DFT results

| Formula | Space group | Case | Theory | Cleavage energy E_cl [J/m²] |
|---|---|---|---|---|
| monoclinic Ge5P6Si | No. 8 | freestanding sheet, 1L | MACE-MPA-0+D3(BJ) (machine-learned potential) | 0.57 |
| tetragonal CuO2Sn | No. 99 | freestanding sheet, 1L | PBE+D3(BJ) | 0.36 |